DFT results

formula, symmetry, system, functional, remark, result
KEuMo2O8, P-1, -, r2SCAN, -, zz component of the K electric-field-gradient tensor in its principal axis system 1.25 ×10²¹ V/m²; asymmetry parameter of the electric field gradient at K 0.36; modulus of the potassium nuclear quadrupole coupling e²Qq/h 1.82 MHz; highest zero-field quadrupole resonance frequency of the K nuclei 0.930 MHz
YAuSnS₃, Pnma, at 600 K, r2SCAN, -, lattice thermal conductivity 0.66 W/(m·K); κ_L (isotopically pure) 0.66 W/(m·K); lattice thermal conductivity of a polycrystal with 100 nm grains 0.57 W/(m·K); lattice thermal diffusivity 0.39 mm²/s; ρc_v 1.69 MJ/(m³ K); heat-capacity-weighted anharmonic phonon linewidth as a percentage of frequency 6.7
niobium diphosphide, C2/m, -, r2SCAN, -, imaginary dielectric function ε_2 (interband only) at 3 eV 17; imaginary dielectric function ε_2 (interband only) at 5 eV 19
HfGe4Bi5, Pma2, no spin, r²SCAN+rVV10, -, mass density 8.92 g/cc; cohesive energy (E_coh) 3.63 eV/atom; density of states at the Fermi level 0.203 per eV per atom
Na3Sc3VO8, R-3m, -, r²SCAN+U shifted to the HSE06 gap, -, ordinary-ray index of refraction at a wavelength of 589 nm 1.98; c-axis refractive index at 589 nm 1.81
ZnGa₆Sn, P-1, -, r2SCAN, -, average net Bader charge per Zn atom 0.01 e; average net Bader charge per Ga atom -0.02 e; average net Bader charge per Sn atom 0.11 e
Sc2Mg2Ag3, R-3m, -, r2SCAN, -, zz component of the Sc electric-field-gradient tensor in its principal axis system 3.09 ×10²¹ V/m²; asymmetry parameter of the electric field gradient at Sc 0.00; modulus of the scandium nuclear quadrupole coupling e²Qq/h 16.4 MHz; highest zero-field quadrupole resonance frequency of the Sc nuclei 3.52 MHz; zz component of the Mg electric-field-gradient tensor in its principal axis system -0.96 ×10²¹ V/m²; asymmetry parameter of the electric field gradient at Mg 0.00
InScO3, Imma, on the lattice of YScO3, MACE-MPA-0 (machine-learned potential), without LO-TO splitting, highest Γ-point phonon frequency 621 1/cm
ordered BeGeAs₁.₅P₀.₅, C2, -, r2SCAN, signs depend on the cell's orientation, electro-optic coefficient r32 -0.73 pm/V; electro-optic coefficient r22 0.10 pm/V
monoclinic lanthanum oxyorthosilicate, -, -, PBE0, -, calculated lowest direct bandgap 7.01 eV; mass density 5.45 g/cc; signed distance to the hull of all other phases (positive above) -36 meV per atom
ZrRuAl2, F-43m, -, PBEsol, -, hole effective mass (harmonic mean over directions) 0.451 m0; VRH shear modulus G 41.91 GPa; Hill Young's modulus E_H 115.6 GPa; c11 173.0 GPa; c12 152.0 GPa
a-Al-Y-Hf-O (cation ratio Al:Y:Hf = 62:21:17), -, -, r²SCAN+rVV10, a learned potential made the glass; this method failed its lab check; its conductivities tend to be low, k_AF (T = 600 K) 1.21 W/(m·K)
ZnPdF6, R-3, -, BSE on r²SCAN, -, fluorine K-edge XANES linear dichroic signal 0.10 Mb; E_CBM − E_peak for the first F K-edge XANES peak (BSE) 3.2 eV
Ca2ReO4(AsO4), I-4, -, r2SCAN, -, mass density 5.21 g/cc; signed distance to the hull of all other phases (positive above) -13 meV per atom; cohesive energy (E_coh) 5.46 eV/atom
CsK₂Sc(PO₄)₂(0001), P-3m1, "top layer half a plane of Cs, then O, from the bulk band edges", r2SCAN, -, E_vac − E_CBM 0.60 eV
ordered MgSiAs₀.₅P₁.₅, C2, at 300 K, r2SCAN, -, percentage ratio of third-order to harmonic forces under classical thermal sampling 17; percent of heat-carrying phonon scattering due to four-phonon processes 6; coherences' conductivity κ_C as a percentage of total lattice thermal conductivity 1